When monoclinic AlCe3 is calculated with r2SCAN, the reflectance (450 nm) is 60 %, the reflectance (550 nm) is 62 %, the reflectance (633 nm) is 62 % and the reflectance (650 nm) is 62 %.
We ran HSE06 on Ba4SiGeO4Se4 (Pm) and found that its calculated band gap is 3.14 eV.